Computed values

compound & space group & theory & calculated bandgap energy [eV] \\
\hline
La4Sb2Te & I-42d & r²SCAN+rVV10 & 0.00 \\